First-principles data

CaZnNI (space group Pmma) by r2SCAN => formation energy -0.98 eV per atom
RuPdSi<sub>2</sub> (space group P4/mmm) by PBEsol => unit cell dimension a 2.927 Å, lattice constant c 6.099 Å, ρ 8.378 g cm⁻³, nearest-neighbor distance averaged over all atoms 2.551 Å